| Crystal | Symmetry | Functional | D share of the valence-band top by PBEsol+U+V [%] | Mean U by linear response [eV] | Mean V to the ligands by linear response [eV] |
|---|---|---|---|---|---|
| Li₂AlCrO₄ | P2/m, no. 10 | PBEsol+U+V | 17 | 6.13 | 0.85 |